Within r2SCAN+rVV10, Ag2CrO4 (#70) is found to have a unit cell volume (56 atoms) of 751.0 Å³.
ordered LaAl0.25In0.75Se2 (#8) was studied in PET-OMat-S (machine-learned potential), where its volume of the unit cell equals 850.1 Å³ and its number of atoms in the cell equals 32.